Computed values

According to r2SCAN+rVV10, C26H20Mn2N4O12P2 (P-1, #2) has a mean-field transition temperature T_MF of 16 K, a Curie–Weiss temperature of -16 K, a magnon bandwidth of 1.1 meV and a fastest spin-wave speed of 0.63 km s⁻¹. According to r2SCAN+D3(BJ)-ATM, BiCs2F5O (I4mm, #107) has an ε_s of 6. According to DFT (r2SCAN), orthorhombic AlB14Mg (temperature: 600 K) (remark: metallic, and in good metals electrons carry most of the heat; the lattice part leaves out scattering by electrons, so may be too high) has a κ_ph ∥ a of 7.2 W/mK, a lattice contribution to the b-axis thermal conductivity of 4.7 W/mK and a c-axis lattice thermal conductivity of 6.6 W/mK. According to r2SCAN+rVV10, Sb38Se62 glass (remark: a learned potential made the glass) has a material density of 5.252 g cm⁻³, an average bond length of 2.650 Å and an energy of formation from the elements of -0.176 eV/atom. According to DFT (PBEsol), Zr2Ti2C3 (R-3m) has a lowest ω_opt(Γ) (< 0 if imaginary) of 121.5 1/cm, a phonon-induced electrical resistivity parallel to the basal plane at 300 K of 47.48 μΩ cm, a phonon-limited resistivity along the c axis at 300 K of 116.4 μΩ cm, an electron-phonon mass enhancement parameter λ of 0.542 and an electron mean free path (EMFP) at 300 K of 4.254 nm. At the DFT (r2SCAN) level, erbium copper antimonide (ErCuSb2) (P4/nmm, #129) shows a wavelength of the dip in R(λ) of 480 nm and a dip reflectivity R_dip of 47 %. According to DFT (r2SCAN), a neutral Se vacancy in a sheet of ZrTiSe2Te2 (36-atom cell, from the pure elements) has a ΔE_f of 2.5 eV. At the optB86b-vdW level, hafnium tantalum vanadium carbide (Hf2TaV3C4) (P-3m1, #164) (in the Ti2TaV3C4 lattice) shows a density of states within about 0.2 eV of the Fermi energy of 0.490 states/eV per atom, a spin polarisation of the electronic states near the Fermi level of 9.67 % and a largest on-site spin moment of 0.698 μB. According to r2SCAN with HSE06 band edges, MoB in contact with c-BN(001) (remark: this method failed its lab check) has an n-type Schottky barrier height of 3.32 eV and a p-type Schottky barrier height of 2.46 eV. At the DFT (r2SCAN) level, scandium nickel boride (ScNi4B4) (P4_2/nmc, #137) shows a σ_abs/V for a small spherical nanoparticle in water at λ = 400–700 nm of 21 μm²/μm³ and a σ_abs/V for a small spherical nanoparticle in water at λ = 700–1350 nm of 5.9 μm²/μm³. According to r2SCAN+rVV10, K2PuSbTe4 (P2/m, #10) has a ΔE_f of -1.0 eV/atom. According to hybrid DFT (HSE06), Ge4SnTe5 (Immm, #71) (remark: doubtful: the gap is so narrow that the bands may be inverted) has an electron effective mass of 0.05 m₀. According to hybrid DFT (HSE06), V_Re× in LiNbO3-type LiO3Re (40-atom cell, chemical potentials of the pure elements) (remark: doubtful: it includes the strain energy of another functional's geometry) has a ΔE_f of -0.3 eV. According to DFT (r2SCAN), scandium gallium telluride (Sc4GaTe3) (P2/c, #13) has a plasma frequency of 2.81 eV, a √⟨v_F²⟩ of 4.59 ×10⁵ m/s, a ρ_0 × λ of 29.2 ×10⁻¹⁶ Ω m², a lowest plasma frequency ω_p of 2.60 eV, a maximum Drude plasma frequency of 2.97 eV and a product of resistivity and electron mean free path along the most favourable axis of 26.7 ×10⁻¹⁶ Ω m². According to r2SCAN+rVV10, O5PV (C2/m, #12) (remark: elastically unstable) has an elastic stiffness constant C46 of -25.9 GPa. According to r2SCAN+rVV10, Rb2S2SeSn2 (C2/m, #12) has a Rb-site V_zz of -3.63 ×10²¹ V/m², an asymmetry parameter η of the Rb EFG tensor of 0.54, a magnitude of e²qQ/h at the Rb site of 11.7 MHz, a position of the highest-frequency peak in the rubidium NQR spectrum of 6.13 MHz, a Sn-site V_zz of -7.71 ×10²¹ V/m² and an asymmetry parameter η of the Sn EFG tensor of 0.43.